Simulation summary

crystal & symmetry & system & measured & method & remark & result \\
\hline
BaAu$_2$InSe$_4$ & I222, no. 23 & - & - & r²SCAN+rVV10 & - & bulk modulus B$_0$ 41 GPa \\
HfCr$_2$N & P4/nmm, no. 129 & - & - & GGA-PBEsol & - & N(E) within ~0.2 eV of E$_F$ 0.528 states/eV per atom; shear modulus (VRH average) 70.81 GPa; Young's modulus (Voigt–Reuss–Hill average) 195.1 GPa; elastic constant C$_{11}$ 495.7 GPa; elastic constant C$_{12}$ 204.1 GPa; elastic constant C$_{13}$ 136.6 GPa \\
ordered BaSe$_{0.25}$Te$_{0.75}$ & Cmmm, no. 65 & neutral Ba vacancy (next to 2 Se and 4 Te), 32-atom simulation cell & - & vdW-DF2 & doubtful: the moment doesn't fit the electron count, so bands are partly filled on this k-mesh & net magnetic moment of the simulation cell (spin only) 1.18 μ_B; maximum local spin moment 0.297 μ_B \\
YScMn$_2$Ge$_2$C & Cm, no. 8 & - & - & r2SCAN meta-GGA & - & carbon electric field gradient (V$_{zz}$) -2.01 ×10²¹ V/m²; C-site field-gradient asymmetry parameter 0.05 \\
Sc$_3$CoCu$_2$ & P4/mmm, no. 123 & - & - & r2SCAN meta-GGA & - & net magnetic moment μ 0.00 μB per atom \\
ordered Hg$_{0.25}$Zn$_{0.75}$S & Pmn2$_1$, no. 31 & - & - & r2SCAN meta-GGA & - & average Bader volume per Hg atom 24.0 Å³; average Bader volume per Zn atom 13.2 Å³; average Bader volume per S atom 26.1 Å³ \\
Zn3B7O13Cl & R3c & - & - & r2SCAN meta-GGA & - & Cl 3p orbital occupancy per atom 5.7; occupied Cl 3p band centre relative to the VBM -2.09 eV \\
Ta3MnFe8 & R3m & - & - & r²SCAN + SOC & - & magnetocrystalline anisotropy K 2.35 MJ/m³; magnetic anisotropy energy (MAE) 0.26 meV per magnetic atom; anisotropy field 4.1 T; magnetic hardness parameter κ 1.18; theoretical (BH)_max 420 kJ/m³; total spin magnetisation (μ₀M_spin) 1.45 T \\
Cr2Rh3Zn & P4/mmm & - & - & r2SCAN meta-GGA & - & net magnetic moment μ 0.96 μB per atom \\
Sr$_2$Ag$_3$In & Cm, no. 8 & - & - & r2SCAN meta-GGA & - & net magnetic moment μ 0.00 μB per atom \\
chalcopyrite AgGaSe$_2$ & - & - & band gap = 1.8 eV (chalcopyrite, 298 K), band gap = 1.8 eV (chalcopyrite, 298 K, direct), density = 5.84 g/cm³ (chalcopyrite, X-ray) & HSE06+D3 & - & calculated lowest direct bandgap 1.52 eV; calculated E$_g$ (with SOC) 1.46 eV; density 5.81 g/cm^3; energy relative to competing phases -33 meV atom⁻¹ \\
RhAuCuZn & F$\bar{4}$3m, no. 216 & (110)-oriented surface, 6.4 Å thick film & - & PET-OMAD-S (machine-learned potential) & - & E$_{surf}$ 1.51 J/m^2 \\
Rb$_2$LiTiF$_6$ & Immm, no. 71 & - & - & r²SCAN+U & - & minimum titanium–fluorine bond distance d$_{min}$ 1.98 Å; minimum lithium–fluorine bond distance d$_{min}$ 2.12 Å; minimum rubidium–fluorine bond distance d$_{min}$ 2.89 Å \\
orthorhombic Lu$_2$Mo$_3$O$_{12}$ & - & - & - & r2SCAN meta-GGA & - & energy offset between the first and second valence bands 0.00 eV \\
AgHg2GaS4 & I-42m & bands: hse06, direction: fastest, kelvin: 300, field: 100, length: 50, alpha: 0.98 & - & ensemble Monte Carlo (on r²SCAN's valleys corrected by HSE06, with an input set by hand) & with an input chosen by hand & electron peak velocity v$_{peak}$ 1.96 10⁷ cm/s; electric field to reach 90% of the maximum electron drift velocity 26 kV/cm; electron peak-velocity field 33 kV/cm; drop in electron drift velocity from its peak to its value at twice the peak field 30 %; electron drift velocity v$_d$ at E = 100 kV/cm 1.10 10⁷ cm/s; mean electron energy ⟨E⟩ (F = 100 kV/cm) 1.206 eV \\
Sr$_3$Zn$_4$Ga$_2$ & C2/m, no. 12 & - & - & r2SCAN meta-GGA & - & elastic tensor component C$_{44}$ 30.2 GPa; elastic tensor component C$_{55}$ 16.2 GPa; elastic tensor component C$_{66}$ 27.6 GPa; elastic tensor component C$_{15}$ -13.1 GPa; elastic tensor component C$_{25}$ 5.3 GPa; elastic tensor component C$_{35}$ -13.3 GPa \\